First-principles data

Crystal  Symmetry  Theory  Remark  Result
FeRh3Ir12  P4/mmm  DFT (r2SCAN)  -  ΔE_hull 20 meV atom⁻¹; cohesive energy of the solid 6.68 eV atom⁻¹; density of states at the Fermi level 0.90 per eV per atom; bare linear specific-heat coefficient γb 33.9 mJ/(mol K²); density ρ 19.8 g cm⁻³; energy of formation including the spin-orbit interaction -0.042 eV atom⁻¹
Al<sub>2</sub>O<sub>3</sub>-HfO<sub>2</sub>-La<sub>2</sub>O<sub>3</sub> glass (molar ratio 29:55.1:15.9)  -  r²SCAN+rVV10  a learned potential made the glass  vibrational entropy S_vib at 300 K 2.29 k_B per atom; ZPE 72.5 meV atom⁻¹